| formula | symmetry | method | total magnetic moment per formula unit [μB] |
|---|---|---|---|
| C15 LaRu₂ | - | optB88-vdW | 0.00 |
| La₄Al₃O₁₀ | I4/mmm | r2SCAN+rVV10 | 0.00 |